Computed values

r2SCAN+U gives a random mixed crystal of NixMg1−xTiO3 (x = 0.375) (R-3, no. 148) an average Ni–O bond length of 2.09 Å and an average Mg–O bond length of 2.10 Å.
r2SCAN meta-GGA predicts that CaCu5-type NdPt5 has a dimensionless electron–phonon coupling (EPC) strength λ of 0.51, a share of the total EPC constant due to the three lowest-frequency phonon branches of 35 %, a critical temperature for superconductivity with the 4f electrons treated as nonmagnetic of 0.70 K, an anisotropic superconducting T_c neglecting 4f magnetic moments of 0.88 K, a McMillan T_c neglecting 4f magnetic moments of 0.80 K and a superconducting T_c^AD with 4f magnetism ignored of 0.82 K.